Calculations on Ge2Si4Ta3 in No. 21 with GGA-PBEsol yield a softest optical mode frequency at q = 0 (negative if unstable) of 97.30 1/cm.
Calculations on Ca2Li3O6Os in No. 12 with r²SCAN yield a V/N of 11.2 Å^3/atom.